- LaRuSi$_3$ (space group I4mm): ab initio molecular dynamics (r²SCAN, at a learned potential's melting point) volume of the crystal at the calculated melting point, by ab initio dynamics 19.13 Å³ per atom